DFT results

SevenNet-0 (machine-learned potential) predicts that WPd2 (Immm, orthorhombic) has a volume per atom of 15.2 Å³ per atom.

HSE gives a neutral Te vacancy (site 1 of 4) in Ti2WMoTe8 (P-6m2) (48-atom cell) a near-Fermi-level density of states (DOS, window half-width ≈ 0.4 eV) of 0.131 states/eV per atom.